Computed values

When Rb2AuCuSe2 (C2/m) is calculated with DFT (PBEsol), the E<sub>f</sub> is -0.7 eV atom⁻¹.

When BHf<sub>2</sub>Ir<sub>6</sub> (Fm-3m) is calculated with r2SCAN meta-GGA, the interband imaginary permittivity ε″ at 0.5 eV is 18, the interband imaginary permittivity ε″ at 0.75 eV is 21, the interband imaginary permittivity ε″ at 1 eV is 21, the interband imaginary permittivity ε″ at 1.25 eV is 22, the interband imaginary permittivity ε″ at 1.5 eV is 18 and the interband imaginary permittivity ε″ at 2 eV is 18.

We ran r²SCAN+U on Ba8FeNb6O24 (C2/m) and found that its electron density-of-states effective mass is 2.8 m_e, its conduction-band effective DOS at 300 K is 1.2e+20 per cm³, its energy of the next same-spin conduction band above the lowest conduction band is 0.00 eV, its effective mass of holes is 8.3 m_e, its valence band DOS mass is 5.9 m_e and its effective valence band density of states (300 K) is 3.6e+20 per cm³.

When O<sub>5</sub>V<sub>2</sub> (Fdd2) is calculated with r2SCAN meta-GGA, the index of refraction for a-polarized light is 1.827, the refractive index for light polarized along the b axis is 1.879 and the refractive index n<sub>c</sub> (E ∥ c) is 1.581. Experiment gives O5V2 (Pmmn) a refractive index of 2.42.

We ran MACE-MPA-0 (machine-learned potential) on Ru<sub>3</sub>Ti<sub>5</sub> (P4/mmm) and found that its minimum optical phonon frequency ω<sub>min</sub> at the Γ point (imaginary modes negative) is 75.91 cm-1.

When H<sub>2</sub>SeTe<sub>3</sub>Y<sub>2</sub> (Pm) is calculated with GLLB-SC, the harmonic mean of the directional hole effective masses is 0.415 m_e.

We ran r2SCAN meta-GGA on AgMg<sub>4</sub>Pd<sub>2</sub> (R-3m) and found that its elastic constant C<sub>11</sub> is 119 GPa, its elastic constant C<sub>12</sub> is 62.4 GPa, its elastic constant C<sub>13</sub> is 49.9 GPa, its elastic constant C<sub>33</sub> is 102 GPa, its elastic constant C<sub>44</sub> is 27.6 GPa and its elastic constant C<sub>14</sub> is 1.6 GPa.

We ran r²SCAN with hybrid band edges on amorphous In2Ti2O7 on GaN (remark: a learned potential made the glass) and found that its valence band offset (VBO, barrier for holes) is 1.027 eV.